First-principles data

TlSbTe2 in R-3m | DFT-r2SCAN | volume of the unit cell (hexagonal axes, Z = 3) 410.6 Å³ | volume per atom 34.22 Å³
CaY$_2$Be$_2$P$_4$ON$_{10}$ in Cmm2 | DFT-r2SCAN | volume of the conventional unit cell (Z = 4) 861.6 Å³
Ba$_2$Mg$_2$Se$_3$S in Pmm2 | DFT-r2SCAN | volume of the conventional unit cell (8 atoms) 223.6 Å³
Ba$_3$CaN$_2$O in P4/mmm | DFT-PBEsol | volume of the conventional unit cell 165.6 Å³ | number of formula units Z 1
CdS in R3m | Stillinger-Weber (force field) | unit cell volume (hexagonal axes) 447.0 Å³ | number of formula units Z 9
U$_4$N$_4$I$_3$Cl in I4mm | DFT-PBEsol | unit cell volume 543.2 Å³ | number of formula units Z 2
CaPdCu in Imma | DFT-HSE06 | conventional cell volume (12 atoms) 219.4 Å³
ordered Al$_{0.5}$Ga$_{0.5}$N in P3m1 | DFT-PBEsol | conventional cell volume 87.32 Å³ | number of atoms in the cell 8
Au$_3$B$_2$ in Imma | DFT-PBEsol | unit-cell volume (Z = 4) 278.3 Å³
PbMgAsO$_4$F in C2/c | SevenNet-0 (machine-learned potential) | unit cell volume 446.5 Å³ | number of atoms in the cell 32
Pt$_2$Pd$_3$Cu in P4/mmm | DFT-PBEsol | unit cell volume (6 atoms) 84.97 Å³
Mg$_2$Ir$_3$Ga in R$\bar{3}$m | DFT-r2SCAN | volume of the unit cell (hexagonal axes) 289.7 Å³ | number of atoms in the cell 18 | volume per atom 16.09 Å³
SrTiO$_3$ in P4mm | rigid-ion Morse (force field) (remark: doubtful) | unit cell volume (Z = 1) 60.36 Å³
Sr$_2$Ca$_3$Zn$_2$ in C2/m | DFT-r2SCAN | cell volume (Z = 2) 513.2 Å³ | volume per atom 36.65 Å³
Mg$_2$Hg$_2$Pb$_3$GeAs$_8$ in C2 | DFT-r2SCAN | unit-cell volume 911.2 Å³ | number of formula units Z 2
C$_6$H$_4$F$_4$Br$_2$N$_2$ in P$\bar{1}$ | rVV10 | unit cell volume 237.0 Å³ | number of atoms in the cell 18 | volume per atom 13.17 Å³
graphite (C) in P6$_3$/mmc | rVV10 | cell volume 35.55 Å³ | number of atoms in the cell 4 | volume per atom 8.888 Å³
Al$_5$P$_2$As$_2$Sb in Imm2 | DFT-PBEsol | cell volume 460.9 Å³ | number of formula units Z 2
Sc$_2$ZrIn in P4/mmm | WC | cell volume V (4 atoms) 89.65 Å³
RhGeS$_3$ in P2$_1$/m | r2SCAN+rVV10 | cell volume V 183.4 Å³ | number of atoms in the cell 10
Zn$_4$AlP in F$\bar{4}$3m | DFT-HSE06 | cell volume 1335 Å³ | number of formula units Z 4
Mn$_2$Pd$_3$Au$_3$ in Pmmm | HISS | conventional cell volume 129.0 Å³ | number of atoms in the cell 8
MgSc$_3$Ag$_2$ in P4/mmm | DFT-HSE06 | unit cell volume 128.0 Å³ | number of formula units Z 1
rock-salt SiC in Fm$\bar{3}$m | DFT (LDA) | volume of the conventional unit cell 64.25 Å³ | number of formula units Z 4 | volume per atom 8.031 Å³